DFT results

At the PBEsol level, the (100) surface of Ag2GeS3 in Imm2 (5.7 Å film) shows a γ<sub>surf</sub> of 0.3 J m-2.

At the HSE06 level, Mg2MnIn3S8 in C2/m shows a calculated direct gap E<sub>g</sub>^dir of 0.88 eV.

At the r²SCAN level, orthorhombic lithium zinc vanadate (LiZnVO4) in Imma shows a convex hull distance ΔE<sub>hull</sub> of 20 meV atom⁻¹, a cohesion energy of 5.03 eV/atom and a theoretical density of 4.42 g/cm³. Measurements on LiZnVO4 (spinel, Fd-3m) find a density of 4.34 g/cm³ (high-pressure spinel form, X-ray density).

At the r²SCAN+rVV10 level, HgMg<sub>3</sub>Se<sub>4</sub> in Pmn2<sub>1</sub> shows an a-axis hole effective mass of 1.1 m_0, a hole effective mass along c of 2.0 m_0 and a b-axis hole mass m<sub>h</sub>,b of 2.2 m_0.

According to r²SCAN+rVV10, Ba6Te5S in C2/m has a square root of the a-axis mean-square displacement of S at 298 K of 0.122 Å, a S rms displacement from equilibrium along b, ⟨u_b²⟩^(1/2), at 298 K of 0.121 Å and a S c-axis RMS displacement at 298 K of 0.122 Å.

According to r²SCAN, Pr$_{2}$AuP$_{2}$O in C2/m has a real permittivity ε′ at 633 nm of 11 and an imaginary part of the dielectric function at 633 nm of 7.6.

At the r²SCAN level, TiSc<sub>4</sub>N<sub>5</sub> in I4/mmm shows a calculated E<sub>g</sub> of 0.0 eV.

At the HSE06 level, Y<sub>2</sub>PBi in P4/nmm shows a frequency of the lowest Γ-point optical mode (negative values denote imaginary frequencies) of -34.67 cm^-1.

According to optB88-vdW, Cs<sub>2</sub>TeF<sub>4</sub>Cl<sub>2</sub> in I4/mmm has a m<sub>h</sub>* (harmonic average over directions) of 2.121 m_0.

At the r²SCAN+rVV10 level, Bi<sub>2</sub>PdCs<sub>2</sub> in Cmcm shows a theoretical density of 6.58 g/cm³, a ΔE vs. competing phases of -38 meV atom⁻¹ and a cohesion energy of 2.73 eV/atom.

According to PBEsol+SOC, CuPdLa<sub>2</sub>Si<sub>4</sub> in Amm2 (in the La<sub>2</sub>NiCuSi<sub>4</sub> lattice) has a calculated E<sub>g</sub> of 0.0 eV.

According to r²SCAN+SOC, Zn<sub>2</sub>MgCl<sub>6</sub> in Ibam has an energy separation of the spin-split valence bands of 0.00 meV, a spin-splitting coefficient α<sub>VB</sub> of 0.00 eV Å, a spin-splitting energy ΔE (CB) of 0.00 meV and a conduction-band spin-splitting coefficient α of 0.00 eV Å.

At the r²SCAN level, the (010) surface of Ca8PbZn7O16 in Cm shows a γ<sub>surf</sub> of 1.2 J m-2.

At the r²SCAN level, PbCa<sub>6</sub>O<sub>8</sub> in Fm-3m shows a convex hull distance ΔE<sub>hull</sub> of 25 meV atom⁻¹, a cohesion energy of 5.33 eV/atom, a theoretical density of 4.34 g/cm³ and a SOC-corrected formation energy of -2.779 eV/atom.

According to r²SCAN+rVV10, Ni<sub>3</sub>PtS<sub>6</sub> in R3 has a calculated E<sub>g</sub> of 0.0 eV.

At the r²SCAN level, Ag<sub>2</sub>Pt<sub>5</sub>Mg in P2/m shows a theoretical density of 16.11 g/cm³, a ΔE vs. competing phases of 46 meV atom⁻¹, a cohesion energy of 4.77 eV/atom and a total DOS at the Fermi energy of 0.61 per eV per atom.

At the r²SCAN level, Pb<sub>4</sub>IF<sub>7</sub> in Cmcm shows a d<sub>NN</sub>(Pb–F) of 2.26 Å and a d<sub>NN</sub>(Pb–I) of 3.56 Å.

At the r²SCAN level, Mo<sub>4</sub>U<sub>2</sub>K<sub>6</sub>O<sub>21</sub> in P-1 shows a r2SCAN gap without SOC of 2.56 eV.

At the r²SCAN level, Ag<sub>3</sub>RuLa<sub>4</sub> in P4/mmm shows a formation energy from the elements of -0.2 eV/atom.

According to r²SCAN+rVV10, Pt<sub>2</sub>Ba<sub>4</sub>I in R-3m has a maximum ρλ over the transport axes of 123 ×10⁻¹⁶ Ω m².

According to r²SCAN, Au<sub>6</sub>AgCu in P4/mmm has a real permittivity ε′ at 633 nm of -10 and an imaginary part of the dielectric function at 633 nm of 3.3.

According to r²SCAN, Rh<sub>3</sub>MgSc<sub>2</sub> in P-3m1 has a bandwidth of hyperbolic dispersion of 0.00 eV and an interband ε<sub>2</sub> averaged over 800–2500 nm of 39.

According to r²SCAN, Pt<sub>11</sub>W<sub>3</sub> in Amm2 has a Drude plasma frequency of 2.74 eV, a root-mean-square Fermi velocity of 2.63 ×10⁵ m/s, a figure of merit ρ<sub>0λ</sub> of 19.2 ×10⁻¹⁶ Ω m², a lowest free-carrier plasma energy of 2.22 eV, a maximum plasma frequency of 3.22 eV and a product of resistivity and electron mean free path along the most favourable axis of 14.5 ×10⁻¹⁶ Ω m².

According to r²SCAN, TaSrF<sub>6</sub> in R-3m has a Curie–Weiss θ of -2.0 K.